compound & symmetry & theory & result \\
\hline
SrNi₃(CO₃)₄ & No. 155 & r2SCAN+U & Sr c-axis RMS displacement at 298 K 0.095 Å; 298 K rms displacement ⟨u_⊥c²⟩^(1/2) of strontium atoms 0.093 Å; Ni c-axis RMS displacement at 298 K 0.082 Å; 298 K rms displacement ⟨u_⊥c²⟩^(1/2) of nickel atoms 0.073 Å; C c-axis RMS displacement at 298 K 0.086 Å; 298 K rms displacement ⟨u_⊥c²⟩^(1/2) of carbon atoms 0.075 Å \\
AgCuIn2S4 & I-4 & r2SCAN & S c-axis RMS displacement at 298 K 0.113 Å; 298 K rms displacement ⟨u_⊥c²⟩^(1/2) of sulfur atoms 0.111 Å \\
SrCu3O4 & Cmmm & r2SCAN & root mean square displacement (RMSD) of O along the crystallographic a axis at 298 K 0.074 Å; u_rms(O) along b at 298 K 0.073 Å; O c-axis RMS displacement at 298 K 0.139 Å \\
GdTiO3 & Pnma & r2SCAN+U & root mean square displacement (RMSD) of Gd along the crystallographic a axis at 298 K 0.065 Å; u_rms(Gd) along b at 298 K 0.072 Å; Gd c-axis RMS displacement at 298 K 0.071 Å; root mean square displacement (RMSD) of Ti along the crystallographic a axis at 298 K 0.060 Å; u_rms(Ti) along b at 298 K 0.060 Å; Ti c-axis RMS displacement at 298 K 0.060 Å \\
BeGeN2 & I-42d & r2SCAN & Be c-axis RMS displacement at 298 K 0.068 Å; 298 K rms displacement ⟨u_⊥c²⟩^(1/2) of beryllium atoms 0.066 Å; Ge c-axis RMS displacement at 298 K 0.049 Å; 298 K rms displacement ⟨u_⊥c²⟩^(1/2) of germanium atoms 0.050 Å; N c-axis RMS displacement at 298 K 0.057 Å; 298 K rms displacement ⟨u_⊥c²⟩^(1/2) of nitrogen atoms 0.057 Å \\
CaGa2P2 & P63/mmc & r2SCAN & Ca c-axis RMS displacement at 298 K 0.097 Å; 298 K rms displacement ⟨u_⊥c²⟩^(1/2) of calcium atoms 0.089 Å; Ga c-axis RMS displacement at 298 K 0.084 Å; 298 K rms displacement ⟨u_⊥c²⟩^(1/2) of gallium atoms 0.088 Å; P c-axis RMS displacement at 298 K 0.086 Å; 298 K rms displacement ⟨u_⊥c²⟩^(1/2) of phosphorus atoms 0.079 Å \\
Na₂Al(OH)₄Cl & No. 129 & r2SCAN & H c-axis RMS displacement at 298 K 0.189 Å; 298 K rms displacement ⟨u_⊥c²⟩^(1/2) of hydrogen atoms 0.186 Å; Cl c-axis RMS displacement at 298 K 0.126 Å; 298 K rms displacement ⟨u_⊥c²⟩^(1/2) of chlorine atoms 0.135 Å \\
Y₄TiSi₂O₉F₆ & No. 63 & r2SCAN & root mean square displacement (RMSD) of Y along the crystallographic a axis at 298 K 0.066 Å; u_rms(Y) along b at 298 K 0.065 Å; Y c-axis RMS displacement at 298 K 0.069 Å; root mean square displacement (RMSD) of Ti along the crystallographic a axis at 298 K 0.065 Å; u_rms(Ti) along b at 298 K 0.069 Å; Ti c-axis RMS displacement at 298 K 0.058 Å \\
ZnBeTe₂ & No. 26 & r2SCAN+rVV10 & root mean square displacement (RMSD) of Zn along the crystallographic a axis at 298 K 0.114 Å; u_rms(Zn) along b at 298 K 0.112 Å; Zn c-axis RMS displacement at 298 K 0.109 Å; root mean square displacement (RMSD) of Be along the crystallographic a axis at 298 K 0.112 Å; u_rms(Be) along b at 298 K 0.111 Å; Be c-axis RMS displacement at 298 K 0.107 Å \\
BaGeTeO₆ & No. 149 & r2SCAN & O c-axis RMS displacement at 298 K 0.093 Å; 298 K rms displacement ⟨u_⊥c²⟩^(1/2) of oxygen atoms 0.086 Å \\
CuSbF₇ & No. 74 & r2SCAN & root mean square displacement (RMSD) of Cu along the crystallographic a axis at 298 K 0.084 Å; u_rms(Cu) along b at 298 K 0.121 Å; Cu c-axis RMS displacement at 298 K 0.142 Å; root mean square displacement (RMSD) of Sb along the crystallographic a axis at 298 K 0.123 Å; u_rms(Sb) along b at 298 K 0.136 Å; Sb c-axis RMS displacement at 298 K 0.153 Å \\
SrFe2(P2O7)2 & P-1 & r2SCAN+U & root mean square displacement (RMSD) of P along the crystallographic a axis at 298 K 0.071 Å; u_rms(P) along b at 298 K 0.070 Å; P c-axis RMS displacement at 298 K 0.075 Å; root mean square displacement (RMSD) of O along the crystallographic a axis at 298 K 0.096 Å; u_rms(O) along b at 298 K 0.098 Å; O c-axis RMS displacement at 298 K 0.097 Å \\